orthorhombic Hf4SiC2 (Cmcm, #63); r2SCAN meta-GGA; conventional cell volume 431.8 Å³; number of atoms in the cell 28
ZrPt2S5Se (P3m1); rVV10; conventional cell volume (Z = 1) 188.1 Å³
monoclinic La4NBr5 (C2/m, #12); r2SCAN+rVV10; conventional cell volume 581.8 Å³; number of formula units Z 2
orthorhombic CoLa2Ge (Pmmn, #59); r2SCAN meta-GGA; conventional cell volume (8 atoms) 210.0 Å³
cubic ruthenium ditelluride (Pa-3, #205); r2SCAN meta-GGA; conventional cell volume (Z = 4) 267.3 Å³
Cs3As2I9 (P-3m1); DFT (PBEsol); conventional cell volume (14 atoms) 568.5 Å³
monoclinic Zn2Be2TeS3 (Cm, #8); r2SCAN meta-GGA; conventional cell volume 301.1 Å³; number of formula units Z 2; volume per atom 18.82 Å³
cubic InPdLi2 (F-43m, #216); optB88-vdW; conventional cell volume (16 atoms) 260.2 Å³
orthorhombic PtNbSi (Pnma, #62); PET-OMat-S (machine-learned potential); conventional cell volume 184.8 Å³; number of formula units Z 4; volume per atom 15.40 Å³
tetragonal AuPdZr4 (P4/mmm, #123); PET-OMat-S (machine-learned potential); conventional cell volume 124.5 Å³; number of atoms in the cell 6
trigonal Mg2LaN2 (P-3m1, #164); r2SCAN meta-GGA; conventional cell volume (Z = 1) 71.25 Å³
cubanite (CuFe2S3) (Pnma); revPBE; conventional cell volume 450.0 Å³; number of atoms in the cell 24; volume per atom 18.75 Å³
CaMgSi3 (Pmn21); PET-OMAD-S (machine-learned potential); conventional cell volume 222.5 Å³; number of atoms in the cell 10
rhombohedral Sc3BN4 (R-3m, #166); DFT (PBEsol); conventional cell volume (hexagonal axes) 232.3 Å³; number of formula units Z 3
inverse Heusler GaCoFe2; revTPSS; conventional cell volume 179.8 Å³; number of atoms in the cell 16
W7Ru (C2/m); HSE06 hybrid DFT; conventional cell volume (16 atoms) 248.8 Å³; volume per atom 15.55 Å³